Computed values

NbBiO4 [Cmc21, orthorhombic] | HSE06 | computed band gap 3.6 eV; vs experimental value: NbBiO4 (phase not stated): band gap = 2.6 eV